Simulation summary

compound, symmetry, measured, theory, refractive index from the HSE06 hybrid functional, birefringence Δn calculated with HSE06
rhombohedral Pb3(PO4)2, -, Pb3(PO4)2 (C2/c): refractive index 1.97, "HSE06, on the structure from r2SCAN+rVV10, of the electrons alone, at long wavelengths", 2.039, 0.023
Rb3TaO4, "I-42m, tetragonal", -, "HSE06, on the structure from r2SCAN, of the electrons alone, at long wavelengths", 1.575, 0.004